First-principles data

At the r2SCAN level, cubic WMn₄Al in F4̄3m (remark: doubtful) shows a volume of the conventional unit cell of 296.7 Å³ and a number of atoms in the cell of 24.
According to LDA, orthorhombic LiInSe₂ in Pna2₁ has a cell volume V (16 atoms) of 401.9 Å³ and a volume per atom of 25.12 Å³.